Q: What does r2SCAN+rVV10 give for Ba6PN2 (space group C2/m, no. 12)?
A: The elastic constant (C46) is 4.7 GPa.

Task: estimate the r2SCAN+U result for MoFeO4F (space group C2/c, no. 15).
Answer: elastic constant (C46) 2.6 GPa

Task: estimate the r²SCAN result for ZnYPO (space group P4/nmm, no. 129).
Answer: elastic constant (C11) 209 GPa, elastic constant (C12) 42.1 GPa, elastic constant (C13) 44.4 GPa, elastic constant (C33) 130 GPa, elastic constant (C44) 20.3 GPa and elastic constant (C66) 49.9 GPa

Q: What does r²SCAN give for In5Se (space group C2/m, no. 12)?
A: The elastic constant (C44) is 26.6 GPa, the elastic constant (C55) is 15.7 GPa, the elastic constant (C66) is 5.3 GPa, the elastic constant (C15) is -15.5 GPa, the elastic constant (C25) is 9.9 GPa and the elastic constant (C35) is -1.9 GPa.